Calculated properties

Formula	Symmetry	System	Functional	Remark	Result
AgLiPd2Zr2	No. 38	-	LDA	-	density of states within about 0.4 eV of the Fermi energy 0.582 states/eV per atom
CrTa7	No. 166	-	PBEsol	-	density of states within about 0.4 eV of the Fermi energy 1.228 states/eV per atom
V6PtGa	Pm-3	Al substituting for Ga, 1 in 4	HSE06	-	density of states within about 0.4 eV of the Fermi energy 0.689 states/eV per atom
Ni3Cu3MoTa	No. 156	m/n superlattice, m = 2, n = 2	r²SCAN	-	density of states within about 0.4 eV of the Fermi energy 0.943 states/eV per atom
Al3CuTi2	No. 156	-	OFR2	-	density of states within about 0.4 eV of the Fermi energy 0.705 states/eV per atom
Al2Cu4TiSc	No. 123	neutral Sc_Cu defect, supercell of 32 atoms	r²SCAN	-	density of states within about 0.4 eV of the Fermi energy 0.410 states/eV per atom
TaZrCo4Si4	No. 65	-	TM	-	density of states within about 0.4 eV of the Fermi energy 0.505 states/eV per atom; mixing energy relative to Co2ZrSi2 and Co2TaSi2 in the I4/mmm structure 1.869 meV/atom
Sc3Te4	No. 65	neutral V_Te defect (4-fold site), supercell of 28 atoms	LDA	-	density of states within about 0.4 eV of the Fermi energy 0.572 states/eV per atom
Au5PtY4Ca2	No. 139	-	optB88-vdW	-	density of states within about 0.4 eV of the Fermi energy 0.600 states/eV per atom
Pd6RhCr	No. 123	biaxially strained by -1% in the (110) plane	PBEsol	doubtful	density of states within about 0.4 eV of the Fermi energy 1.450 states/eV per atom; largest on-site spin moment 2.753 μB; strain-induced change in total energy 1.976 meV/atom; average of the two in-plane principal stresses (tension taken as positive) -2.239 GPa
Rh4CaAs3	No. 123	-	r²SCAN	-	density of states within about 0.4 eV of the Fermi energy 0.434 states/eV per atom
Al2Ni3Co2	No. 12	-	PBEsol	-	density of states within about 0.4 eV of the Fermi energy 0.893 states/eV per atom; spin polarisation near the Fermi level -35.48 %; largest on-site spin moment 1.320 μB
Al3Pt4Sc	No. 166	neutral Pt_Sc defect, supercell of 32 atoms	N12	-	density of states within about 0.4 eV of the Fermi energy 0.344 states/eV per atom
Cu3AsS4	No. 215	Fe_Cu defect, 1/12 substitution	LDA	-	density of states within about 0.4 eV of the Fermi energy 0.386 states/eV per atom; spin polarisation near the Fermi level 0.38 %; total spin magnetic moment of the cell 3.604 μB; largest on-site spin moment 2.817 μB
InB6N4As3	No. 44	(010) in-plane biaxial strain of -2.4%, no out-of-plane cell relaxation	r²SCAN	-	density of states within about 0.4 eV of the Fermi energy 0.058 states/eV per atom; strain-induced change in total energy 20.46 meV/atom; average of the two in-plane principal stresses (tension taken as positive) -13.58 GPa
Ni2InSn3	Pn-3m	-	AM05	-	density of states within about 0.4 eV of the Fermi energy 0.353 states/eV per atom
V2HfC2	No. 71	-	MS-B86bl	-	density of states within about 0.4 eV of the Fermi energy 0.370 states/eV per atom
HfTiCu2Si4	P4mm	-	r²SCAN	-	density of states within about 0.4 eV of the Fermi energy 0.376 states/eV per atom
trinickel boride	No. 121	-	PBEsol	-	density of states within about 0.4 eV of the Fermi energy 0.834 states/eV per atom
CoMoV3Ti3	No. 69	-	r²SCAN	-	density of states within about 0.4 eV of the Fermi energy 1.137 states/eV per atom; energy relative to the ordered R-3 structure 10.70 meV/atom
Ga3InAg4Sb4	No. 6	-	HSE06	-	density of states within about 0.4 eV of the Fermi energy 0.323 states/eV per atom
YbPd2Pt	P4/mmm	-	PBEsol	doubtful: two programs disagree under PBEsol	density of states within about 0.4 eV of the Fermi energy 0.808 states/eV per atom
GaAuZr6	No. 200	-	PBEsol	-	density of states within about 0.4 eV of the Fermi energy 0.884 states/eV per atom
Ir2Pb3	P-3m1	-	PBEsol	-	density of states within about 0.4 eV of the Fermi energy 0.474 states/eV per atom; polycrystalline shear modulus in the Voigt-Reuss-Hill approximation 24.91 GPa; E_Hill 69.72 GPa; stiffness matrix element C11 145.8 GPa; stiffness matrix element C12 104.5 GPa; stiffness matrix element C13 106.7 GPa